DFT results

compound  symmetry  functional  result
triclinic C4H6N4O3S2  No. 2  r²SCAN+D3(BJ)  conventional cell volume (Z = 2) 397.6 Å³
Nb5Re3  Im-3m  revTPSS  volume of the conventional unit cell 261.1 Å³; number of atoms in the cell 16
MnP-type iridium monosilicide  No. 62  BEEF-vdW  volume of the unit cell 115.2 Å³; number of formula units Z 4; volume per atom 14.40 Å³
BeB2C4  Cm  HSE06  unit cell volume 113.1 Å³; number of formula units Z 2; volume per atom 8.080 Å³
cubic CO2 (carbon dioxide)  No. 205  r²SCAN+D4  volume of the unit cell 161.2 Å³; number of formula units Z 4
LaRh2B2N  I4/mmm  LAK  unit cell volume 156.2 Å³; number of formula units Z 2; volume per atom 13.02 Å³
cubic Nb3Zn3N  No. 227  r2SCAN  cell volume V 1569 Å³; number of atoms in the cell 112; volume per atom 14.01 Å³
rhombohedral CsSbBr6  No. 148  r2SCAN  volume of the unit cell (hexagonal axes, 24 atoms) 866.6 Å³; volume per atom 36.11 Å³
monoclinic BeCd2HgSe4  No. 6  revPBE  conventional cell volume 217.4 Å³; number of formula units Z 1
orthorhombic GeSi2O6  No. 21  PET-OMat-S (machine-learned potential)  cell volume (18 atoms) 268.0 Å³
tetragonal Cd2HgSe3  No. 119  PBEsol  volume of the unit cell (Z = 2) 342.0 Å³
CdZnS2  R3m  PBE  unit cell volume (hexagonal axes) 276.5 Å³; number of formula units Z 3; volume per atom 23.04 Å³
germanium-I  -  revPBE  cell volume V 195.2 Å³; number of atoms in the cell 8
orthorhombic SmCrO3 (samarium orthochromite)  No. 62  HSE06  volume of the unit cell 224.8 Å³; number of atoms in the cell 20; volume per atom 11.24 Å³
CuMnS2  Pmma  r2SCAN  unit cell volume (8 atoms) 138.9 Å³
cubic Rh2CdSn  No. 225  PBE  cell volume V (Z = 4) 269.3 Å³
Fe3Si  Pm-3n  LDA  unit-cell volume (8 atoms) 83.99 Å³; volume per atom 10.50 Å³
CdBiS2Br  C2/m  MACE-MPA-0 (machine-learned potential)  conventional cell volume (Z = 4) 526.6 Å³; volume per atom 26.33 Å³
Sr3Rh2Sb2  Pbcm  r²SCAN+rVV10  unit cell volume 735.0 Å³; number of atoms in the cell 28; volume per atom 26.25 Å³
monoclinic Zr2HfTiGe4Si4  No. 5  PBEsol  cell volume V 390.2 Å³; number of formula units Z 2
monoclinic GaAlNP  No. 9  LDA  unit cell volume 233.7 Å³; number of formula units Z 4
monoclinic Ca4Ni2CuC5  No. 12  r2SCAN  unit cell volume (24 atoms) 379.0 Å³
tetragonal Fe4Mn3Pt  No. 123  PET-OMat-S (machine-learned potential)  cell volume 95.14 Å³; number of formula units Z 1
monoclinic TiSe3 (titanium triselenide)  No. 11  rVV10  unit cell volume (Z = 2) 179.8 Å³
rhombohedral Ta2Ni3Si  No. 166  r2SCAN  volume of the conventional unit cell (hexagonal axes, 18 atoms) 230.8 Å³
orthorhombic Zr3NiO  No. 63  r2SCAN  conventional cell volume 320.8 Å³; number of atoms in the cell 20; volume per atom 16.04 Å³
ZrTaC2  P-3m1  PET-OMat-S (machine-learned potential)  unit cell volume (12 atoms) 144.9 Å³
As2Se3  R-3m  HSE06+D3  cell volume (hexagonal axes, Z = 3) 341.9 Å³; volume per atom 22.79 Å³
Hg8Cd3MoTe12  P1  r²SCAN+rVV10  cell volume V 825.8 Å³; number of formula units Z 1
triclinic Cu3MgSi4O12  No. 2  r²SCAN+U  unit cell volume (40 atoms) 430.4 Å³
trigonal Cd3I5Cl  No. 157  rev-vdW-DF2  unit cell volume (9 atoms) 310.6 Å³; volume per atom 34.51 Å³
PbAl2O4  Cm  PBE  unit-cell volume 217.7 Å³; number of atoms in the cell 14